{"formula": "Li₂CdSnS₄", "sg": "Pmn2₁, orthorhombic", "xc": "AMSET without the carriers' screening of phonons (r2SCAN's bands fitted to HSE06's, with spin-orbit coupling)", "ratio of POP to total scattering rate for electrons in the pristine crystal at T = 900 K [%]": 95, "best-to-worst-axis S²σ ratio at 900 K from AMSET, at the electron concentration that maximizes the best-axis S²σ": 1.8, "AMSET power factor at 900 K and optimal electron doping along the most favourable axis [μW/(cm K²)]": 4.0, "σ (AMSET, ne = 10¹⁹ cm⁻³, T = 900 K) [S/cm]": 26, "AMSET carrier mobility at an n-type doping level of 10¹⁹ cm⁻³ and T = 900 K [cm² V⁻¹ s⁻¹]": 16}
{"formula": "pyrochlore In₂Ge₂O₇", "xc": "AMSET without the carriers' screening of phonons (r2SCAN's bands fitted to HSE06's, with spin-orbit coupling)", "ratio of POP to total scattering rate for electrons in the pristine crystal at T = 900 K [%]": 99, "best-to-worst-axis S²σ ratio at 900 K from AMSET, at the electron concentration that maximizes the best-axis S²σ": 1.0, "AMSET power factor at 900 K and optimal electron doping along the most favourable axis [μW/(cm K²)]": 2.3, "σ (AMSET, ne = 10¹⁹ cm⁻³, T = 900 K) [S/cm]": 26, "AMSET carrier mobility at an n-type doping level of 10¹⁹ cm⁻³ and T = 900 K [cm² V⁻¹ s⁻¹]": 16}